DFT results

When D023 HfAl3 is calculated with r2SCAN with spin–orbit coupling (remark: The undoped crystal's own electrons and holes change the coefficient by 10 μV/K or more up to 10²¹ per cm³ at 300 K, up to 10²¹ at 600 K and up to 10²¹ at 900 K, and the second set's often at heavier doping and lower temperature too. Those values, of which some even have their sign reversed, hang on the overlap, and on giving electrons and holes the same relaxation time), the thermoelectric power of the undoped crystal at room temperature is 1 uV/K. We ran r2SCAN with spin–orbit coupling on epsilon-Ag2V4O11 (remark: The undoped crystal's own electrons and holes change the coefficient by 10 μV/K or more up to 10¹⁸ per cm³ at 600 K and up to 10²⁰ at 900 K, and the second set's often at heavier doping and lower temperature too. Those values, of which some even have their sign reversed, hang on the gap, and on giving electrons and holes the same relaxation time. r2SCAN usually makes a gap too narrow. HSE06 gives these bands a gap of 1.87 eV) and found that its undoped thermopower at 600 K with ∇T along the direction of best electrical conduction is -449 uV/K, its undoped thermopower at 900 K with ∇T along the direction of best electrical conduction is -364 uV/K, its intrinsic Seebeck coefficient along the second most conductive axis at 600 K is 668 uV/K, its intrinsic Seebeck coefficient along the second most conductive axis at 900 K is 481 uV/K, its intrinsic thermopower along the third most conductive direction at 600 K is -545 uV/K and its intrinsic thermopower along the third most conductive direction at 900 K is -316 uV/K. When Ba3Sr2Si2N6 (C2/c) is calculated with r2SCAN with spin–orbit coupling, the thermoelectric power of the undoped crystal at 900 K is -645 uV/K. When TlC3H2S (P-1) is calculated with r2SCAN with spin–orbit coupling, the undoped thermopower at 900 K with ∇T along the direction of best electrical conduction is -1009 uV/K, the intrinsic Seebeck coefficient along the second most conductive axis at 900 K is 611 uV/K and the intrinsic thermopower along the third most conductive direction at 900 K is -316 uV/K. When AsSe2 (C2/m) is calculated with r2SCAN with spin–orbit coupling (remark: The undoped crystal's own electrons and holes change the coefficient by 10 μV/K or more up to 10¹⁹ per cm³ at 900 K, and the second set's often at heavier doping and lower temperature too. Those values hang on the gap, and on giving electrons and holes the same relaxation time. r2SCAN usually makes a gap too narrow. HSE06 gives these bands a gap of 1.06 eV), the undoped thermopower at 600 K with ∇T along the direction of best electrical conduction is 61 uV/K, the undoped thermopower at 900 K with ∇T along the direction of best electrical conduction is 34 uV/K, the intrinsic Seebeck coefficient along the second most conductive axis at 600 K is 104 uV/K, the intrinsic Seebeck coefficient along the second most conductive axis at 900 K is 87 uV/K, the intrinsic thermopower along the third most conductive direction at 600 K is -712 uV/K and the intrinsic thermopower along the third most conductive direction at 900 K is -487 uV/K. We ran r2SCAN with spin–orbit coupling on MoSeS (P-3m1) (remark: The undoped crystal's own electrons and holes change the coefficient by 10 μV/K or more up to 10¹⁹ per cm³ at 900 K, and the second set's often at heavier doping and lower temperature too. Those values hang on the gap, and on giving electrons and holes the same relaxation time. r2SCAN usually makes a gap too narrow. HSE06 gives these bands a gap of 1.29 eV) and found that its thermoelectric power of the undoped crystal at 600 K is -177 uV/K and its thermoelectric power of the undoped crystal at 900 K is -104 uV/K. We ran HSE06 with spin–orbit coupling on Ag2PdO2 (Immm) and found that its undoped a-axis Seebeck coefficient at 600 K is 270 uV/K, its undoped a-axis Seebeck coefficient at 900 K is 90 uV/K, its intrinsic Seebeck coefficient along the b axis at 600 K is -350 uV/K, its intrinsic Seebeck coefficient along the b axis at 900 K is -215 uV/K, its undoped thermopower at 600 K with ∇T along c is -755 uV/K and its undoped thermopower at 900 K with ∇T along c is -478 uV/K. We ran r2SCAN with spin–orbit coupling on YCu2InO4 (P-3m1) (remark: The undoped crystal's own electrons and holes change the coefficient by 10 μV/K or more up to 10¹⁸ per cm³ at 600 K and up to 10¹⁹ at 900 K, and the second set's often at heavier doping and lower temperature too. Those values, of which some even have their sign reversed, hang on the gap, and on giving electrons and holes the same relaxation time. r2SCAN usually makes a gap too narrow. HSE06 gives these bands a gap of 1.89 eV) and found that its thermoelectric power of the undoped crystal at 600 K is -484 uV/K and its thermoelectric power of the undoped crystal at 900 K is -315 uV/K. We ran r2SCAN with spin–orbit coupling on wurtzite-stannite Ag2HgSnS4 (remark: The undoped crystal's own electrons and holes change the coefficient by 10 μV/K or more up to 10¹⁹ per cm³ at 600 K and up to 10¹⁹ at 900 K, and the second set's often at heavier doping and lower temperature too. Those values, of which some even have their sign reversed, hang on the gap, and on giving electrons and holes the same relaxation time. r2SCAN usually makes a gap too narrow. HSE06 gives these bands a gap of 1.04 eV) and found that its thermoelectric power of the undoped crystal at room temperature is -476 uV/K, its thermoelectric power of the undoped crystal at 600 K is -259 uV/K and its thermoelectric power of the undoped crystal at 900 K is -184 uV/K. When Bi2Se2S (Immm) is calculated with r2SCAN with spin–orbit coupling (remark: The undoped crystal's own electrons and holes change the coefficient by 10 μV/K or more up to 10¹⁹ per cm³ at 300 K, up to 10²⁰ at 600 K and up to 10²⁰ at 900 K, and the second set's often at heavier doping and lower temperature too. Those values, of which some even have their sign reversed, hang on the gap, and on giving electrons and holes the same relaxation time. r2SCAN usually makes a gap too narrow. HSE06 gives these bands a gap of 0.10 eV), the undoped thermopower at room temperature with ∇T along c is 10 uV/K and the undoped thermopower at 600 K with ∇T along c is 3 uV/K. When SiTe (Cm) is calculated with HSE06 with spin–orbit coupling, the undoped thermopower at 600 K with ∇T along the direction of best electrical conduction is -240 uV/K, the undoped thermopower at 900 K with ∇T along the direction of best electrical conduction is -191 uV/K, the intrinsic Seebeck coefficient along the second most conductive axis at 600 K is -132 uV/K, the intrinsic Seebeck coefficient along the second most conductive axis at 900 K is -50 uV/K, the intrinsic thermopower along the third most conductive direction at 600 K is -194 uV/K and the intrinsic thermopower along the third most conductive direction at 900 K is -234 uV/K. When RhAsS4 (C2/m) is calculated with HSE06 with spin–orbit coupling, the thermoelectric power of the undoped crystal at 900 K is 72 uV/K. When MgNb4O10 (P1) is calculated with r2SCAN with spin–orbit coupling (remark: The undoped crystal's own electrons and holes change the coefficient by 10 μV/K or more up to 10¹⁹ per cm³ at 600 K and up to 10²⁰ at 900 K, and the second set's often at heavier doping and lower temperature too. Those values, of which some even have their sign reversed, hang on the gap, and on giving electrons and holes the same relaxation time. r2SCAN usually makes a gap too narrow. HSE06 gives these bands a gap of 1.26 eV), the undoped thermopower at room temperature with ∇T along the direction of best electrical conduction is -165 uV/K, the undoped thermopower at 600 K with ∇T along the direction of best electrical conduction is -116 uV/K, the undoped thermopower at 900 K with ∇T along the direction of best electrical conduction is -337 uV/K, the intrinsic Seebeck coefficient along the second most conductive axis at room temperature is -654 uV/K, the intrinsic Seebeck coefficient along the second most conductive axis at 600 K is -376 uV/K and the intrinsic Seebeck coefficient along the second most conductive axis at 900 K is -47 uV/K. We ran r2SCAN with spin–orbit coupling on HgBeTe2 (Cm) (remark: The undoped crystal's own electrons and holes change the coefficient by 10 μV/K or more up to 10¹⁸ per cm³ at 900 K, and the second set's often at heavier doping and lower temperature too. Those values hang on the gap, and on giving electrons and holes the same relaxation time. r2SCAN usually makes a gap too narrow. HSE06 gives these bands a gap of 1.37 eV) and found that its thermoelectric power of the undoped crystal at 600 K is -56 uV/K and its thermoelectric power of the undoped crystal at 900 K is -89 uV/K. When AgBiSnS3 (P21/m) is calculated with HSE06 with spin–orbit coupling, the thermoelectric power of the undoped crystal at 900 K is -62 uV/K. When monoclinic SiAs (C2/m) is calculated with r2SCAN with spin–orbit coupling (remark: The undoped crystal's own electrons and holes change the coefficient by 10 μV/K or more up to 10¹⁸ per cm³ at 900 K, and the second set's often at heavier doping and lower temperature too. Those values hang on the gap, and on giving electrons and holes the same relaxation time. r2SCAN usually makes a gap too narrow. HSE06 gives these bands a gap of 1.52 eV), the thermoelectric power of the undoped crystal at 600 K is -260 uV/K and the thermoelectric power of the undoped crystal at 900 K is -186 uV/K. We ran r2SCAN with spin–orbit coupling on palladinite (PdO) (remark: The undoped crystal's own electrons and holes change the coefficient by 10 μV/K or more up to 10²¹ per cm³ at 300 K, up to 10²¹ at 600 K and up to 10²¹ at 900 K, and the second set's often at heavier doping and lower temperature too. Those values hang on the overlap, and on giving electrons and holes the same relaxation time. r2SCAN can close a real gap) and found that its undoped a-axis Seebeck coefficient at room temperature is 25 uV/K, its undoped a-axis Seebeck coefficient at 600 K is 49 uV/K, its undoped a-axis Seebeck coefficient at 900 K is 63 uV/K, its undoped thermopower at room temperature with ∇T along c is -8 uV/K, its undoped thermopower at 600 K with ∇T along c is -46 uV/K and its undoped thermopower at 900 K with ∇T along c is -70 uV/K. When YMoN3 (Ama2) is calculated with r2SCAN with spin–orbit coupling (remark: The undoped crystal's own electrons and holes change the coefficient by 10 μV/K or more up to 10¹⁸ per cm³ at 900 K, and the second set's often at heavier doping and lower temperature too. Those values hang on the gap, and on giving electrons and holes the same relaxation time. r2SCAN usually makes a gap too narrow. HSE06 gives these bands a gap of 1.98 eV), the undoped a-axis Seebeck coefficient at 600 K is 224 uV/K, the undoped a-axis Seebeck coefficient at 900 K is 144 uV/K, the intrinsic Seebeck coefficient along the b axis at 600 K is 1085 uV/K, the intrinsic Seebeck coefficient along the b axis at 900 K is 681 uV/K, the undoped thermopower at 600 K with ∇T along c is -1106 uV/K and the undoped thermopower at 900 K with ∇T along c is -778 uV/K. When Sc3IrC4 (C2/m) is calculated with r2SCAN with spin–orbit coupling (remark: The undoped crystal's own electrons and holes change the coefficient by 10 μV/K or more up to 10²¹ per cm³ at 300 K, up to 10²¹ at 600 K and up to 10²¹ at 900 K, and the second set's often at heavier doping and lower temperature too. Those values hang on the overlap, and on giving electrons and holes the same relaxation time. r2SCAN can close a real gap), the thermoelectric power of the undoped crystal at room temperature is 26 uV/K, the thermoelectric power of the undoped crystal at 600 K is 20 uV/K and the thermoelectric power of the undoped crystal at 900 K is 18 uV/K. We ran r2SCAN with spin–orbit coupling on PbSe2 (I4/mcm) (remark: The undoped crystal's own electrons and holes change the coefficient by 10 μV/K or more up to 10²⁰ per cm³ at 300 K, up to 10²⁰ at 600 K and up to 10²⁰ at 900 K, and the second set's often at heavier doping and lower temperature too. Those values, of which some even have their sign reversed, hang on the overlap, and on giving electrons and holes the same relaxation time. r2SCAN can close a real gap. HSE06 gives these bands no gap) and found that its undoped a-axis Seebeck coefficient at room temperature is -25 uV/K, its undoped a-axis Seebeck coefficient at 600 K is -14 uV/K, its undoped a-axis Seebeck coefficient at 900 K is -7 uV/K, its undoped thermopower at room temperature with ∇T along c is -31 uV/K, its undoped thermopower at 600 K with ∇T along c is -50 uV/K and its undoped thermopower at 900 K with ∇T along c is -64 uV/K. We ran r2SCAN with spin–orbit coupling on AgAuTe (C2/m) (remark: The undoped crystal's own electrons and holes change the coefficient by 10 μV/K or more up to 10²¹ per cm³ at 300 K, up to 10²¹ at 600 K and up to 10²¹ at 900 K, and the second set's often at heavier doping and lower temperature too. Those values hang on the overlap, and on giving electrons and holes the same relaxation time. r2SCAN can close a real gap. HSE06 gives these bands no gap) and found that its undoped thermopower at room temperature with ∇T along the direction of best electrical conduction is 9 uV/K, its undoped thermopower at 600 K with ∇T along the direction of best electrical conduction is 17 uV/K, its undoped thermopower at 900 K with ∇T along the direction of best electrical conduction is 19 uV/K, its intrinsic Seebeck coefficient along the second most conductive axis at room temperature is 8 uV/K, its intrinsic Seebeck coefficient along the second most conductive axis at 600 K is 18 uV/K and its intrinsic Seebeck coefficient along the second most conductive axis at 900 K is 30 uV/K. We ran r2SCAN with spin–orbit coupling on GaAlSb2 (I-42d) (remark: The undoped crystal's own electrons and holes change the coefficient by 10 μV/K or more up to 10¹⁸ per cm³ at 900 K, and the second set's often at heavier doping and lower temperature too. Those values hang on the gap, and on giving electrons and holes the same relaxation time. r2SCAN usually makes a gap too narrow. HSE06 gives these bands a gap of 1.23 eV) and found that its thermoelectric power of the undoped crystal at 600 K is -268 uV/K and its thermoelectric power of the undoped crystal at 900 K is -187 uV/K. We ran HSE06 with spin–orbit coupling on Ge4TeSe3 (Pmn21) and found that its undoped a-axis Seebeck coefficient at 600 K is 288 uV/K, its undoped a-axis Seebeck coefficient at 900 K is 179 uV/K, its intrinsic Seebeck coefficient along the b axis at 600 K is 447 uV/K, its intrinsic Seebeck coefficient along the b axis at 900 K is 221 uV/K, its undoped thermopower at 600 K with ∇T along c is -341 uV/K and its undoped thermopower at 900 K with ∇T along c is -221 uV/K. When TaO2 (I41/a) is calculated with r2SCAN with spin–orbit coupling (remark: The undoped crystal's own electrons and holes change the coefficient by 10 μV/K or more up to 10¹⁸ per cm³ at 300 K, up to 10²⁰ at 600 K and up to 10²⁰ at 900 K, and the second set's often at heavier doping and lower temperature too. Those values, of which some even have their sign reversed, hang on the gap, and on giving electrons and holes the same relaxation time. r2SCAN usually makes a gap too narrow. HSE06 gives these bands a gap of 1.07 eV), the undoped a-axis Seebeck coefficient at room temperature is -659 uV/K, the undoped a-axis Seebeck coefficient at 600 K is -410 uV/K, the undoped a-axis Seebeck coefficient at 900 K is -323 uV/K, the undoped thermopower at 600 K with ∇T along c is 18 uV/K and the undoped thermopower at 900 K with ∇T along c is -15 uV/K. When Ag3BO3 (R-3c) is calculated with r2SCAN with spin–orbit coupling (remark: The undoped crystal's own electrons and holes change the coefficient by 10 μV/K or more up to 10¹⁸ per cm³ at 900 K, and the second set's often at heavier doping and lower temperature too. Those values hang on the gap, and on giving electrons and holes the same relaxation time. r2SCAN usually makes a gap too narrow. HSE06 gives these bands a gap of 2.20 eV), the undoped a-axis Seebeck coefficient at 900 K is -575 uV/K and the undoped thermopower at 900 K with ∇T along c is -499 uV/K. We ran r2SCAN with spin–orbit coupling on Cu2ZnGeSe4 (I-4) (remark: The undoped crystal's own electrons and holes change the coefficient by 10 μV/K or more up to 10¹⁹ per cm³ at 600 K and up to 10²⁰ at 900 K, and the second set's often at heavier doping and lower temperature too. Those values, of which some even have their sign reversed, hang on the gap, and on giving electrons and holes the same relaxation time. r2SCAN usually makes a gap too narrow. HSE06 gives these bands a gap of 0.99 eV) and found that its undoped a-axis Seebeck coefficient at room temperature is -383 uV/K, its undoped a-axis Seebeck coefficient at 600 K is -200 uV/K, its undoped a-axis Seebeck coefficient at 900 K is -143 uV/K, its undoped thermopower at room temperature with ∇T along c is -351 uV/K, its undoped thermopower at 600 K with ∇T along c is -178 uV/K and its undoped thermopower at 900 K with ∇T along c is -94 uV/K. When BaCd2Ge2 (I4/mmm) is calculated with r2SCAN with spin–orbit coupling (remark: The undoped crystal's own electrons and holes change the coefficient by 10 μV/K or more up to 10²¹ per cm³ at 300 K, up to 10²¹ at 600 K and up to 10²¹ at 900 K, and the second set's often at heavier doping and lower temperature too. Those values, of which some even have their sign reversed, hang on the overlap, and on giving electrons and holes the same relaxation time. r2SCAN can close a real gap), the thermoelectric power of the undoped crystal at room temperature is 2 uV/K, the thermoelectric power of the undoped crystal at 600 K is -2 uV/K and the thermoelectric power of the undoped crystal at 900 K is -7 uV/K. When SrCuSbTe3 (P21/m) is calculated with HSE06 with spin–orbit coupling, the thermoelectric power of the undoped crystal at 600 K is -384 uV/K and the thermoelectric power of the undoped crystal at 900 K is -238 uV/K. When Ca5As3F (I4/mcm) is calculated with r2SCAN with spin–orbit coupling, the thermoelectric power of the undoped crystal at 600 K is 86 uV/K and the thermoelectric power of the undoped crystal at 900 K is 54 uV/K. We ran r2SCAN with spin–orbit coupling on Cu2SO4 (Fddd) and found that its undoped a-axis Seebeck coefficient at 900 K is -281 uV/K, its intrinsic Seebeck coefficient along the b axis at 900 K is -804 uV/K and its undoped thermopower at 900 K with ∇T along c is -600 uV/K. When Ca2GaGeN (P21/m) is calculated with r2SCAN with spin–orbit coupling (remark: The undoped crystal's own electrons and holes change the coefficient by 10 μV/K or more up to 10¹⁹ per cm³ at 300 K, up to 10¹⁹ at 600 K and up to 10²⁰ at 900 K, and the second set's often at heavier doping and lower temperature too. Those values hang on the gap, and on giving electrons and holes the same relaxation time. r2SCAN usually makes a gap too narrow. HSE06 gives these bands a gap of 0.42 eV), the intrinsic thermopower along the third most conductive direction at room temperature is 26 uV/K, the intrinsic thermopower along the third most conductive direction at 600 K is -21 uV/K and the intrinsic thermopower along the third most conductive direction at 900 K is -51 uV/K. We ran HSE06 with spin–orbit coupling on ScIr3Si7 (R-3c) and found that its thermoelectric power of the undoped crystal at room temperature is -40 uV/K, its thermoelectric power of the undoped crystal at 600 K is -34 uV/K and its thermoelectric power of the undoped crystal at 900 K is -20 uV/K.